At the r2SCAN+U level, tetragonal PuRb2O4 (I4/mmm, #139) shows a max. atomic-sphere spin moment ms of 1.87 μ_B.